DFT results

Task: estimate the r2SCAN result for Ca2LaNi4Al2 [C2/m].
Answer: E_hull 29 meV per atom, cohesive energy per atom 4.14 eV atom⁻¹, electronic DOS g(E_F) 0.60 per eV per atom, γ_band 12.69 mJ/(mol K²) and crystallographic density D_x 4.92 g/cc

Q: What does r2SCAN give for MgZrNi2 [P4/mmm, tetragonal]?
A: The E_hull is 91 meV per atom, the cohesive energy per atom is 4.43 eV atom⁻¹, the electronic DOS g(E_F) is 0.65 per eV per atom, the γ_band is 6.12 mJ/(mol K²) and the crystallographic density D_x is 6.24 g/cc.

Q: What does r²SCAN+U give for Ca2Mn9O13 [P-1, triclinic]?
A: The E_hull is 40 meV per atom, the electronic DOS g(E_F) is 0.11 per eV per atom, the γ_band is 6.5 mJ/(mol K²) and the crystallographic density D_x is 4.84 g/cc.

Q: What does r²SCAN+rVV10 give for CuInZrTeSe2 [Cmcm, orthorhombic]?
A: The E_hull is 109 meV per atom, the cohesive energy per atom is 4.27 eV atom⁻¹, the electronic DOS g(E_F) is 0.03 per eV per atom, the γ_band is 0.36 mJ/(mol K²), the crystallographic density D_x is 6.17 g/cc and the DFT+SOC formation energy is -0.816 eV atom⁻¹.

Task: estimate the r2SCAN result for NaCl-type ThGe.
Answer: E_hull 0.0 meV per atom, cohesive energy per atom 5.82 eV atom⁻¹, electronic DOS g(E_F) 0.24 per eV per atom, γ_band 1.10 mJ/(mol K²), crystallographic density D_x 8.95 g/cc and DFT+SOC formation energy -0.926 eV atom⁻¹
Experimentally, it has a density of 9.17 g/cm³ (theoretical).

Task: estimate the r2SCAN result for Pa3Be2Si4 [C2/m, monoclinic].
Answer: E_hull 0.0 meV per atom, cohesive energy per atom 5.57 eV atom⁻¹, electronic DOS g(E_F) 0.80 per eV per atom, γ_band 16.92 mJ/(mol K²), crystallographic density D_x 8.65 g/cc and DFT+SOC formation energy -0.552 eV atom⁻¹

Task: estimate the r2SCAN result for Zr4NbPd3 [P4/mmm, tetragonal].
Answer: E_hull 91 meV per atom, cohesive energy per atom 5.62 eV atom⁻¹, electronic DOS g(E_F) 0.92 per eV per atom, γ_band 17.44 mJ/(mol K²) and crystallographic density D_x 8.51 g/cc

Q: What does r2SCAN give for Ti4Au2Zn5 [P2/m]?
A: The E_hull is 99 meV per atom, the cohesive energy per atom is 3.25 eV atom⁻¹, the electronic DOS g(E_F) is 0.58 per eV per atom, the γ_band is 15.1 mJ/(mol K²), the crystallographic density D_x is 8.59 g/cc and the DFT+SOC formation energy is -0.271 eV atom⁻¹.

Task: estimate the r2SCAN result for Zr2AgGa [Fm-3m, cubic].
Answer: E_hull 112 meV per atom, cohesive energy per atom 4.58 eV atom⁻¹, electronic DOS g(E_F) 0.24 per eV per atom, γ_band 2.28 mJ/(mol K²) and crystallographic density D_x 7.69 g/cc

Task: estimate the r²SCAN+rVV10 result for HgInBr [P4/nmm, tetragonal].
Answer: E_hull 67 meV per atom, cohesive energy per atom 2.05 eV atom⁻¹, electronic DOS g(E_F) 0.11 per eV per atom, γ_band 0.81 mJ/(mol K²), crystallographic density D_x 7.16 g/cc and DFT+SOC formation energy -0.415 eV atom⁻¹

Task: estimate the r2SCAN result for Ta4Mo3Mn [P4/mmm, tetragonal].
Answer: E_hull 34 meV per atom, cohesive energy per atom 6.64 eV atom⁻¹, electronic DOS g(E_F) 0.55 per eV per atom, γ_band 10.40 mJ/(mol K²), crystallographic density D_x 13.8 g/cc and DFT+SOC formation energy -0.157 eV atom⁻¹

Task: estimate the r2SCAN result for Y6Pd2In [Immm, orthorhombic].
Answer: E_hull 10 meV per atom, cohesive energy per atom 4.52 eV atom⁻¹, electronic DOS g(E_F) 0.66 per eV per atom, γ_band 13.95 mJ/(mol K²) and crystallographic density D_x 5.86 g/cc